CaMgIn2 [Fm-3m] was studied in r²SCANh, where its unit cell volume (Z = 4) equals 403.4 Å³ and its volume per atom equals 25.21 Å³.
Within r2SCAN, Pd3Pt3Si2Ge [Pm, no. 6] is found to have a unit cell volume of 131.8 Å³, a number of formula units Z of 1 and a volume per atom of 14.65 Å³.